InNi3Sn2 (R32) by BEEF-vdW → unit cell volume (hexagonal axes, 36 atoms) 649.7 Å³
CaScCuSe3 (P21/m) by r²SCAN+D3(BJ) → unit cell volume (12 atoms) 258.9 Å³
In2Se2Te3 (C2/m) by r²SCAN+rVV10 → unit cell volume (Z = 2) 461.9 Å³, volume per atom 32.99 Å³
La2YAlO6 (P4/mmm) by PBEsol → unit cell volume 132.0 Å³, number of atoms in the cell 10
CoLi3O4 (Cmmm) by r²SCAN+U → unit cell volume 127.7 Å³, number of atoms in the cell 16
CoCuSn4 (R-3m) by r²SCAN+rVV10 → unit cell volume (hexagonal axes, 18 atoms) 365.2 Å³
AgCNO (Pm) by r²SCAN+D3(BJ) → unit cell volume (8 atoms) 108.4 Å³, volume per atom 13.55 Å³
Ag2Cl8TlU (P-1) by r²SCAN+U → unit cell volume (Z = 1) 372.5 Å³